First-principles data

Calculations on SnCa3I8 [R-3m] with r²SCAN+rVV10 yield a mean electron mass of 0.44 electron masses.
Calculations on K2CdZn2O4 [C2/m] with DFT (r2SCAN) yield an electron density of states mass of 0.36 m_e, an effective density of conduction states at 300 K of 5.5e+18 per cm³, a distance to the next conduction band of 2.90 eV, a hole mass of 2.0 m_e, a hole density of states mass of 8.7 m_e and an effective density of valence states at 300 K of 6.4e+20 per cm³.
With r²SCAN+rVV10, we obtain for AgTlKCl4 [Cmcm] a states at the Fermi level of 0.36 per eV per atom.
With hybrid DFT (HSE06), we obtain for Na2InCO7P [P21/m] a calculated band gap of 4.91 eV.
With hybrid DFT (HSE06), we obtain for Cl at the O position (ClO) in CsSmC2O6 [C2/c] (crystallographic site 8f, atomic coordinates (0.09, 0.38, 0.1)) (remark: 4f levels left out) a transition level above valence band (+1/0) of 3.53 eV, a transition level below conduction band (+1/0) of 2.51 eV, a transition level above valence band (0/-1) of 3.71 eV and a transition level below conduction band (0/-1) of 2.33 eV.
Calculations on AlRbF4 [Pmmn] (T/K = 300) with DFT (r2SCAN) yield a lattice thermal conductivity within one 100 nm grain (a) of 3.8 W/(m K), a lattice thermal conductivity within one 100 nm grain (b) of 3.8 W/(m K) and a lattice thermal conductivity within one 100 nm grain (c) of 1.0 W/(m K).
With DFT (r2SCAN), we obtain for NbKS2 [P21/m] (remark: the magnetic order is undecided) a largest atomic moment of 0.14 μB, a magnetisation of 0.00 T, a size of the spin polarisation at Fermi level of 0.00 % and a lead of parallel spins over the best other order of -3 meV per magnetic atom.
Calculations on AgIr2La5 [I4/mcm] with DFT (r2SCAN) yield a plasma frequency of 2.36 eV, a rms Fermi velocity of 2.48 ×10⁵ m/s, a resistivity times mean free path of 24.3 ×10⁻¹⁶ Ω m², a lowest plasma frequency of 2.27 eV, a highest plasma frequency of 2.41 eV and a resistivity times mean free path along best axis of 23.7 ×10⁻¹⁶ Ω m².
Calculations on Ta2ThO7 [C2/m] with DFT (r2SCAN) yield a nearest neighbours (Ta–O) of 1.91 Å and a nearest neighbours (Th–O) of 2.39 Å.
With r²SCAN+U, we obtain for NiCrO4 [Cmcm] (at 300 K) a lattice thermal conductivity of 13 W/(m K), an isotopically pure lattice thermal conductivity of 13 W/(m K), a lattice thermal conductivity in 100 nm grains of 7.9 W/(m K), a lattice thermal diffusivity of 4.9 mm²/s, an isochoric heat capacity of 2.58 MJ/(m³ K) and a heat capacity weighted anharmonic linewidth percent of frequency of 1.2.
Calculations on Na3Cd2Cl7 [Cmc21] with r²SCAN shifted to the HSE06 gap yield an onset of direct absorption at 1 per μm of 4.83 eV, a calculated onset above band gap of 0.27 eV, an onset of direct absorption at 10 per μm of 5.38 eV, a direct absorption at 589 nm of 0.00 per μm and an efficiency of an ideal solar cell 0.5 μm thick by direct absorption of 0.0 %.
Calculations on n-type conduction in Sr2BaAs4 [Fdd2] with r²SCAN + spin-orbit coupling (remark: The undoped crystal's own electrons and holes change the coefficient by 10 μV/K or more up to 10¹⁹ per cm³ at 900 K, and the second set's often at heavier doping and lower temperature too. Those values hang on the gap, and on giving electrons and holes the same relaxation time. r2SCAN usually makes a gap too narrow. HSE06 gives these bands a gap of 1.11 eV) yield a Seebeck coefficient at 300 K (doping 1e+18 per cm³) of -450 μV/K, a Seebeck coefficient at 300 K (doping 1e+19 per cm³) of -256 μV/K, a Seebeck coefficient at 300 K (doping 1e+20 per cm³) of -95 μV/K and a Seebeck coefficient at 300 K (doping 1e+21 per cm³) of -43 μV/K.